Computed values

At the r²SCAN level, Ba2IrPdZn6 (Fm-3m, cubic) shows an energy above hull of 26 meV/atom, a cohesive energy of 2.80 eV/atom, a states at Fermi level of 0.22 per eV per atom, an unenhanced Sommerfeld coefficient of 5.2 mJ/(mol K²), a density of 6.91 g/cm³ and a formation energy with spin-orbit coupling of -0.380 eV/atom. At the r²SCAN level, Ag7Ge4Sr3 (C2/m, monoclinic) shows an energy above hull of 88 meV/atom, a cohesive energy of 3.21 eV/atom, a states at Fermi level of 0.35 per eV per atom, an unenhanced Sommerfeld coefficient of 11.6 mJ/(mol K²) and a density of 7.14 g/cm³.